Calculated properties

HSE06 gives monoclinic Li₂Co₃F₈ (space group C2/m) a calculated bandgap of 4.76 eV.
MACE-MPA-0 (machine-learned potential) predicts that the (110) face of cubic CoPtSi (space group F4̄3m) (7.7 Å film) has a surface energy per unit area of 1.75 J/m^2.
HSE06+D3(BJ) predicts that triclinic C₁₀H₂₄Cu₂N₄O₈ (space group P1̄) (at 4 GPa) (remark: not the ground state; doubtful) has an orientationally averaged effective hole mass (harmonic average) of 2.018 m₀.
r2SCAN with HSE06 band edges predicts that a Bi self-interstitial (Biᵢ) in rhombohedral Bi₃ScO₆ (space group R3̄) (remark: further charges may be stable) has an ε(+3/+1) − E_v of 1.72 eV, an E_c − ε(+3/+1) of 1.75 eV, an ε(+1/-1) − E_v of 2.28 eV and an E_c − ε(+1/-1) of 1.18 eV.
GLLB-SC predicts that 4H-carborundum (+1.2% shear strain between [1-100] and [0001]) has an orientationally averaged effective hole mass (harmonic average) of 0.709 m₀. In the lab, unstrained SiC (4H, P63mc) shows a hole mass of 1 m_e (density-of-states).
LDA predicts that orthorhombic Ir₂Rh (space group Immm) has a V/N of 13.6 A^3/atom.
r2SCAN with spin–orbit coupling predicts that monoclinic Y₂Co₂Cu (space group C2/c) has an orbital magnetic moment of yttrium with spins along the b axis of 0.000 μB and an orbital magnetic moment of cobalt with spins along the b axis of 0.061 μB.
r2SCAN gives interstitial N in SrCu2Ga (space group R-3m) (remark: in a cell of 12 atoms) an interstitial nitrogen binding energy of 0.24 eV and a volume change on inserting one N atom of 0.6 Å3.